Simulation summary

r2SCAN+rVV10 run on Ba2Bi2Te (space group #71) finished: V/N = 39.6 Å³/atom
DFT (LDA) run on B3 aluminum monophosphide, -1.6% biaxial strain in the (110) plane finished: lowest zone-centre optic mode frequency (negative when imaginary) = 453.1 cm⁻¹
DFT (r2SCAN) run on Li2ZnGa3 (space group R-3m) finished: width of the photon-energy range with indefinite permittivity = 0.00 eV, chroma in the L*a*b* color space = 1, L* = 90, CIE a* = 0.00, CIE b* = -1, smallest principal value of ħω_p = 5.01 eV
DFT-PBEsol run on Cu3Pt2 (space group #164) finished: V/N = 14.8 Å³/atom
LDA against the same mixture run on SmMnB2 (space group Pnma), compare: mixture finished: formation energy with respect to competing phases (LDA) = 106 meV/atom
r2SCAN+rVV10 run on arsenic trihydroxide (space group #161) finished: E_form = -1.12 eV per atom
hybrid DFT (HSE06) run on AlF6NaTl2 (space group #225) finished: V/N = 14.9 Å³/atom
DFT (r2SCAN) run on ordered NiSe0.5S0.5 (space group #187) finished: E_form = -0.40 eV per atom
DFT (r2SCAN) run on Ce2OsPt (space group #38) (remark: the magnetic order is undecided) finished: net magnetic moment μ = 0.00 μB/atom
r2SCAN+rVV10 run on hollandite-type manganese(IV) oxide finished: crystallographic density Dx = 4.36 g/cm³, ΔE vs. competing phases = 35 meV/atom, E_coh = 5.09 eV per atom; vs measured: density = 4.21 g/cm³ (α); MnO2 (tetragonal, P42/mnm): cohesive energy = 4.4716 eV per atom (0 K)
r2SCAN+rVV10 run on NaCl-type gadolinium monoarsenide finished: E_form = -1.76 eV per atom; vs measured: formation enthalpy = -74.4 kcal/mol (NaCl structure)
DFT-PBEsol run on PPt2 (space group #225) finished: lowest zone-centre optic mode frequency (negative when imaginary) = 125.8 cm⁻¹